Computed values

Calculations on intermetallic UIr3 (Pm-3m) with r²SCAN yield an rms Fermi velocity of 3.67 10⁵ m/s, an a-axis plasma frequency of 4.48 eV, a plasma frequency along the b axis of 4.48 eV and an ωp (E ∥ c) of 4.48 eV.

Calculations on intermetallic Ni5ZnAl2 (Cmmm) with r²SCAN yield an rms Fermi velocity of 4.39 10⁵ m/s, an a-axis plasma frequency of 3.96 eV, a plasma frequency along the b axis of 2.68 eV and an ωp (E ∥ c) of 2.92 eV.